Computed values

WC predicts that wurtzite BeO in P6$_3$mc (at p = 3 GPa) has an electron effective mass of 0.55 m_e.